DFT results

Ni2SrSi2N(101) slab [I4/mmm] by r2SCAN -> molecular H2O adsorption energy (DFT, r2SCAN) -0.95 eV